Crystal & Symmetry & System & Functional & Remark & Emission bandwidth at 300 K for electron capture by a center of charge 0 [eV] \\
\hline
BaSnSi3O9 & P-6c2 & Al on Si's site & r2SCAN with HSE06 band edges & further charges may be stable & 0.75 \\